crystal & symmetry & method & remark & result \\
\hline
Bi2GdO4I & P4/mmm & r²SCAN+rVV10 & - & conventional cell volume (8 atoms) 147.5 Å³ \\
Cd4Mg2S3Se3 & P3m1 & SevenNet-0 (machine-learned potential) & - & conventional cell volume 324.8 Å³; number of atoms in the cell 12 \\
Sn6S3TeSe2 & Cm & BLYP & doubtful: it relaxed to a cell whose proportions differ from the given one's by over 8% & cell volume (24 atoms) 767.6 Å³ \\
Tl2CrO3 & Cmcm & PBE+U & - & unit cell volume 491.8 Å³; number of atoms in the cell 24; volume per atom 20.49 Å³ \\
MoTiZr2Si8 & P2 & MACE-MPA-0 (machine-learned potential) & - & volume of the conventional unit cell 180.4 Å³; number of atoms in the cell 12; volume per atom 15.03 Å³ \\
In6CdAs4Se4 & F-43m & r²SCAN+rVV10 & - & conventional cell volume 1745 Å³; number of atoms in the cell 60 \\
PdRh3Na2B4 & C222 & DFT (r2SCAN) & - & volume of the unit cell 564.0 Å³; number of atoms in the cell 40 \\
SnEuNAs & P3m1 & SevenNet-0 (machine-learned potential) & - & unit cell volume (Z = 1) 93.51 Å³; volume per atom 23.38 Å³ \\
Cd5MgSe3Te3 & P3m1 & DFT (PBEsol) & - & conventional cell volume (12 atoms) 371.7 Å³ \\
Ba2AlTe4 & P21/m & r²SCAN+rVV10 & - & cell volume V (14 atoms) 509.6 Å³ \\
InZnAg3 & P2_1/m & DFT (r2SCAN) & - & unit cell volume 176.5 Å³; number of atoms in the cell 10 \\
CoScC2 & Amm2 & DFT (PBEsol) & - & cell volume 81.61 Å³; number of formula units Z 2 \\
Pt5Sc4Si3 & Pm & DFT (r2SCAN) & - & unit cell volume (12 atoms) 203.2 Å³ \\
Li2HfI6 & P-31m & HSE06+D3 & - & volume of the conventional unit cell (9 atoms) 316.3 Å³; volume per atom 35.15 Å³ \\
AlGa2ScO6 & R3 & MACE-MPA-0+D3(BJ) (machine-learned potential) & - & unit-cell volume (hexagonal axes) 296.9 Å³; number of atoms in the cell 30 \\
BiPO4 & Cmmm & PET-MAD-S 1.6 (machine-learned potential) & - & cell volume V 139.7 Å³; number of formula units Z 2 \\
AlMg4SbTe4 & R3m & DFT (r2SCAN) & - & volume of the conventional unit cell (hexagonal axes) 985.8 Å³; number of atoms in the cell 30; volume per atom 32.86 Å³ \\
Cu2LaTl3Se4 & C2/m & r²SCAN+rVV10 & - & unit cell volume (Z = 2) 539.6 Å³ \\
As2Sb2Se3Te3 & Pm & DFT (r2SCAN) & - & unit cell volume (10 atoms) 279.8 Å³; volume per atom 27.98 Å³ \\
B1 NaI & - & DFT (r2SCAN) & - & conventional cell volume (8 atoms) 268.4 Å³; volume per atom 33.55 Å³ \\
NaBi & P4/mmm & optB88-vdW & - & unit-cell volume 59.54 Å³; number of atoms in the cell 2 \\
orthorhombic LaFeO3 & Pnma & vdW-DF-cx & - & volume of the unit cell 225.0 Å³; number of atoms in the cell 20 \\
RbHIBr & Pm & r²SCAN+rVV10 & - & unit-cell volume (4 atoms) 146.4 Å³ \\
Mn3Pr4B6 & R-3m & DFT (PBE) & - & unit cell volume (hexagonal axes, Z = 3) 604.1 Å³ \\
WZn3O6 & C2 & DFT (r2SCAN) & - & conventional cell volume 1616 Å³; number of formula units Z 14 \\
Y3VO6 & Cmc21 & DFT (r2SCAN) & - & volume of the conventional unit cell 535.2 Å³; number of atoms in the cell 40 \\
La2Rh & R-3m & DFT (r2SCAN) & - & unit cell volume (hexagonal axes, 9 atoms) 289.0 Å³ \\
ZrTa2CN2 & Cm & DFT (PBE) & - & volume of the conventional unit cell 297.9 Å³; number of atoms in the cell 24 \\
ZnSCl & P21/m & PBE+D3(BJ) & - & unit cell volume (Z = 2) 112.9 Å³; volume per atom 18.82 Å³ \\
MoZrN & P4/nmm & DFT (PBEsol) & - & cell volume V (Z = 2) 79.02 Å³ \\
LiScPaSe4 & Imma & r²SCAN+rVV10 & - & volume of the conventional unit cell (Z = 4) 743.7 Å³ \\
NbLuSe4 & P2/c & PET-MAD-S 1.6 (machine-learned potential) & - & unit-cell volume 292.6 Å³; number of formula units Z 2 \\